GePb₂Te₃ (space group P3̄m1, no. 164) by r2SCAN0 -> calculated VBM–CBM gap 1.69 eV
F-43m AlP(110) on Pbca ZnAs(010) by r2SCAN+rVV10 -> ideal work of separation 1.16 J m-2, closest atomic contact across the interface 2.30 Å, potential step due to the interface dipole 0.329 eV
CuAlTe2 (space group I-42d) by r2SCAN+rVV10 -> atomic volume 27.0 Å³/atom
MgCr₆Ge₆ (space group Amm2, no. 38) by r2SCAN -> Vzz(Mg) -0.67 ×10²¹ V/m², (Vxx − Vyy)/Vzz at the Mg site 0.70, magnitude of CQ(Mg) 3.21 MHz, highest nuclear quadrupole resonance frequency of magnesium 0.891 MHz
(100) L21 Ni₂HfSn surface, outermost layer a half-occupied layer of Ni, subsurface HfSn by r2SCAN -> workfunction 4.28 eV
KPrSiSe₄ (space group P2₁, no. 4) by r2SCAN and r2SCAN+rVV10 -> low-frequency dielectric constant 9.8
LaMnSi₂ (space group Cmcm, no. 63), double counting: fixed, kelvin: 600 by r2SCAN+DMFT at 600 K with a fixed double counting, paramagnetic -> DMFT bandgap Eg in the PM phase 0.0 eV, maximum persistent local moment μ_loc (one Cartesian component, paramagnetic DMFT) 2.67 μ_B, maximum DMFT instantaneous local moment √⟨m_z²⟩ 3.07 μ_B
R-3m Pt3Te4(0001) on Fm-3m MgO(100) by r2SCAN+rVV10 (remark: this method failed a lab check: work of separation) -> ideal work of separation 0.383 J m-2
Cs₃LiCe₂Se₆ (space group C2/m, no. 12) by r2SCAN+SOC -> r²SCAN energy gap with spin-orbit interaction 1.14 eV
FeRuAl₂ (space group P4/mmm, no. 123) by r2SCAN -> imaginary part of the interband dielectric function at 3 eV 9.8, imaginary part of the interband dielectric function at 5 eV 6.0
O3-KCrS₂ by r2SCAN -> electron effective mass in the ab plane 0.56 m_e, me*[001] 1.1 m_e
Li₃Co(BO₃)₂ (space group P1̄, no. 2) by r2SCAN+U -> calculated VBM–CBM gap 1.71 eV
Bi3GaS3Te3 (space group Pm), -1.2% biaxial strain in the (001) plane by evGW0@r2SCAN -> calculated VBM–CBM gap 1.17 eV
SrMgZnSn₂ (space group P4/nmm, no. 129) by r2SCAN -> N(EF) with SOC 0.25 per eV per atom
Li2PaI6 (space group P-31c) by r2SCAN+rVV10 -> energy above the ground-state hull 0.0 meV atom⁻¹, cohesive energy of the solid 3.36 eV per atom, D_calc 5.09 g/cm3, formation enthalpy with spin-orbit coupling -1.251 eV per atom
PbZr0.5Ti0.5O3/KTaO3 on KTaO3(001) by a dielectric-dependent hybrid+SOC (remark: this method failed a lab check: barrier for electrons) -> conduction band offset ΔEc (positive if lower in PbZr₀.₅Ti₀.₅O₃) -0.414 eV